Simulation summary

| Crystal | Space group | System | Functional | Result |
|---|---|---|---|---|
| CaY2Au3 | P4/mmm | - | rev-vdW-DF2 | near-Fermi-level density of states (DOS, window half-width ≈ 0.2 eV) 0.675 states/eV per atom |
| ordered Sn0.5Ge0.5InN2 | I-42m | - | DFT (LDA) | near-Fermi-level density of states (DOS, window half-width ≈ 0.2 eV) 0.112 states/eV per atom |
| IrGa2 | Fm-3m | - | DFT (LDA) | near-Fermi-level density of states (DOS, window half-width ≈ 0.2 eV) 0.426 states/eV per atom; average Fermi velocity 8.694 10⁵ m/s |
| YAuZn2Ge | I4mm | - | WC | near-Fermi-level density of states (DOS, window half-width ≈ 0.2 eV) 0.307 states/eV per atom |
| PtAlIn | P4/nmm | ε_[100] = +0.75%, uniaxial | rev-vdW-DF2 | near-Fermi-level density of states (DOS, window half-width ≈ 0.2 eV) 0.392 states/eV per atom; strain energy Es 0.394 meV atom⁻¹; longitudinal stress in uniaxial tension (+) or compression (−) 0.714 GPa |
| ZnAg | P4/nmm | - | vdW-DF3-opt1 | near-Fermi-level density of states (DOS, window half-width ≈ 0.2 eV) 0.254 states/eV per atom |
| Al4PN2Sb | P-4m2 | - | r2SCAN-L | near-Fermi-level density of states (DOS, window half-width ≈ 0.2 eV) 0.209 states/eV per atom |
| Ag2CuInS4(100) surface | I-4 | film 11.2 angstroms in thickness | DFT (r2SCAN) | near-Fermi-level density of states (DOS, window half-width ≈ 0.2 eV) 0.441 states/eV per atom |
| V6GePb | Pm-3 | at 6 GPa | DFT (PBEsol) | near-Fermi-level density of states (DOS, window half-width ≈ 0.2 eV) 1.470 states/eV per atom |
| Y5ScCu4 | P4/mmm | - | DFT (r2SCAN) | near-Fermi-level density of states (DOS, window half-width ≈ 0.2 eV) 0.837 states/eV per atom |
| Ti2N2S | P-3m1 | at the lattice parameters of Hf2N2S | DFT (PBEsol) | near-Fermi-level density of states (DOS, window half-width ≈ 0.2 eV) 0.116 states/eV per atom |
| Ta2W4Mo | R-3m | +1.6% uniaxial strain along [0001] | hybrid DFT (HSE06) | near-Fermi-level density of states (DOS, window half-width ≈ 0.2 eV) 0.273 states/eV per atom; strain energy Es 3.546 meV atom⁻¹; longitudinal stress in uniaxial tension (+) or compression (−) 3.993 GPa |
| TiCu2 | Cmcm | - | DFT (LDA) | near-Fermi-level density of states (DOS, window half-width ≈ 0.2 eV) 1.010 states/eV per atom; spin polarization near the Fermi level 11.40 %; highest spin moment of any atom 0.560 μ_B |
| SrIrZn2(11-20) surface | R-3m | film 6.4 angstroms in thickness | DFT (PBEsol) | near-Fermi-level density of states (DOS, window half-width ≈ 0.2 eV) 0.450 states/eV per atom |
| Tl8Al | I4/mmm | at the lattice parameters of In8Al | mBEEF | near-Fermi-level density of states (DOS, window half-width ≈ 0.2 eV) 0.395 states/eV per atom |
| MoCuNi2 | I4/mmm | on the lattice of MoPtNi2 | rev-vdW-DF2 | near-Fermi-level density of states (DOS, window half-width ≈ 0.2 eV) 1.305 states/eV per atom; average Fermi velocity 1.737 10⁵ m/s; highest spin moment of any atom 0.000 μ_B |